DFT results

According to HSE06, the (100) surface of BaSb2F8 in C2/m (ending in F over Sb, from the bulk band edges) has a CBM depth below vacuum of 2.6 eV.

At the PBEsol level, the (100) surface of CsAuS in Cmcm (10.4 Å film) shows a CBM depth below vacuum of 2.3 eV.